{"formula": "Sc3Cu4Si2", "sg": "P-62m", "xc": "LDA", "volume [Å³ per atom]": 14.6}
{"formula": "Ag6Br5F", "sg": "P3m1", "xc": "HSE", "calculated least direct gap [eV]": 1.75, "calculated band gap with spin-orbit coupling [eV]": 1.70}